{"compound": "SrNbAsO6", "space_group": "P312, No. 149", "method": "HSE", "calculated band gap Eg [eV]": 4.01}
{"compound": "Mg2PdIn", "space_group": "P4/mmm, No. 123", "method": "r2SCAN+rVV10", "volume per atom [A^3/atom]": 18.3}
{"compound": "anti-Ruddlesden–Popper Ca4As2O", "space_group": "I4/mmm", "system": "holes", "method": "r2SCAN + spin-orbit coupling", "highest power factor normalised by the relaxation time at 300 K [×10¹⁰ W/(m K² s)]": 5.6, "highest power factor normalised by the relaxation time at 600 K [×10¹⁰ W/(m K² s)]": 19, "highest power factor normalised by the relaxation time at 900 K [×10¹⁰ W/(m K² s)]": 34}
{"compound": "AcFeO3", "space_group": "Pm-3m, No. 221", "method": "r2SCAN+U", "largest atomic magnetic moment [μ_B]": 3.90, "net magnetization [T]": 0.00, "energy of the lowest non-ferromagnetic order relative to the ferromagnetic state [meV per magnetic atom]": -310}